compound & symmetry & case & method & γ_el [mJ/(mol K²)] \\
\hline
Ir-Rh-Co compound IrRhCo8 & P2/m & periodic 1/1 multilayer & PBEsol+DMFT & 107.3 \\
Ir3Ti3SiGe2 & P-62m & - & PBEsol+DMFT & 23.940 \\
Mo-Ga compound MoGa3 & Pm-3m & - & PBEsol+DMFT & 18.280 \\
Hf2TiS2Se4 & P3m1 & -4.5% biaxial strain in the (0001) plane & PBEsol+DMFT & 3.546 \\
NbRhAu & I4mm & - & PBEsol+DMFT & 4.944 \\
Ta-Co compound TaCo8 & I4/mmm & - & PBEsol+DMFT & 99.45 \\
Ag4Ni5 & I4/mmm & - & PBEsol+DMFT & 88.299 \\
lithium ruthenium phosphide LiRu2P & Cmcm & - & PBEsol+DMFT & 4.160 \\